| crystal | symmetry | method | remark | result |
|---|---|---|---|---|
| monoclinic AuRhGe₂S₆ | P2₁/c | r2SCAN+rVV10 | - | total spin moment 0.00 μB/formula unit |
| C15 CaNi₂ | Fd3̄m | DFT (r2SCAN) | the magnetic order is undecided | total spin moment per formula unit 0.4 μB |
| monoclinic C₄H₁₆Cl₄FeN₂ | P2₁/c | PBEsol+SOC | another spin order may be lower | net magnetic moment 4.00 μB/formula unit |
| MnTa2O6 | Pbcn | r2SCAN+U | - | magnetic moment 0.00 μB per formula unit |
| Zr6TiRh5 | Immm | DFT (r2SCAN) | - | net moment per formula unit 2.63 μB |
| orthorhombic K₂CuF₄ (potassium tetrafluorocuprate(II)) | Fmmm | DFT (PBEsol) | not the ground state | magnetic moment per formula unit 0.00 μB |
| Fe2Co3In | C2/m | DFT (LDA) | another spin order may be lower | magnetic moment 9.38 μB/formula unit |
| tetragonal TaZrTi₂O₈ | P422 | mTASK | another spin order may be lower | net magnetic moment 1.00 μB per formula unit |
| rhombohedral Tl₂NiV₃O₈ | R3̄m | PBE+U | another spin order may be lower | net moment per formula unit 7.53 μB |
| D03 triiron silicide | - | DFT (r2SCAN) | - | magnetic moment per formula unit 6.15 μB |
| AgFe2Br8 | C2/m | r2SCAN+U+rVV10 | - | magnetic moment per formula unit 0.00 μB |
| monoclinic GdSc₂B₆ | C2/m | DFT (r2SCAN) | - | magnetic moment 7.34 μB/formula unit |
| monoclinic Ni₅Co₂Ag₄ | Cm | hybrid DFT (HSE06) | another spin order may be lower | total magnetic moment per formula unit 8.44 μB |
| tetragonal LaRuCrSi₂ | I4̄m2 | hybrid DFT (HSE06) | another spin order may be lower | magnetic moment 2.52 μB/formula unit |
| MnFe2Ni3 | Amm2 | DFT (PBEsol) | another spin order may be lower | magnetic moment 9.07 μB per formula unit |
| tetragonal LiBe₄H₅(BH₄)₄ | I4̄ | DFT (r2SCAN) | - | total spin moment 0.00 μB per formula unit |
| orthorhombic LiGe₂N₃ | Cmc2₁ | DFT (PBE) | - | magnetic moment per formula unit 0.00 μB |
| Zr27VTe26 | P-6m2 | DFT (PBEsol) | the magnetic order is undecided | magnetic moment 4.92 μB/formula unit |
| tetragonal SrCaH₂Br₂ | P4mm | DFT (r2SCAN) | - | total magnetic moment 0.00 μB per formula unit |
| ilmenite-type TiSnO3 | R-3 | r2SCAN+rVV10 | - | magnetic moment 0.00 μB/formula unit |
| hexagonal GdCl₂ (gadolinium dichloride) | P6₃/mmc | r2SCAN+rVV10 | - | total spin moment 0.00 μB/formula unit |
| cubic perovskite LaCuO₃ | - | r2SCAN+rVV10 | - | magnetic moment 0.00 μB/formula unit |
| monoclinic Sb₂F₇ | P2₁/m | r2SCAN+rVV10 | - | magnetic moment 0.00 μB/formula unit |
| monoclinic La₄Ni₃O₁₂ | C2/m | DFT (r2SCAN) | - | total magnetic moment per formula unit 0.00 μB |